First-principles data

r2SCAN+U run on CuCo(PO₄)₂ (P2₁/m, no. 11) finished: shear modulus = 35.9 GPa, Young's modulus = 87.9 GPa, Poisson ratio = 0.22, density = 3.64 g/cm³, hydrostatic bulk modulus = 43.8 GPa, universal anisotropy index = 5.2
r2SCAN+rVV10 run on InSnS3 (P-31m) finished: bulk modulus = 32 GPa
r2SCAN+rVV10 run on CaGa₂Sb₂ (P6₃/mmc, no. 194) finished: electrons per atom (filled shells, Ga 4s) = 1.1, band centre from the Fermi level (filled shells, Ga 4s) = -7.31 eV, electrons per atom (filled shells, Ga 4p) = 2.0, electrons per atom (filled shells, Sb 5s) = 1.5, band centre from the Fermi level (filled shells, Sb 5s) = -10.03 eV, electrons per atom (filled shells, Sb 5p) = 3.9
r2SCAN run on LuRh₄B₄ (I4₁/acd, no. 142) finished: mean Bader basin volume (Lu) = 13.0 Å³, mean Bader basin volume (Rh) = 14.9 Å³, mean Bader basin volume (B) = 7.6 Å³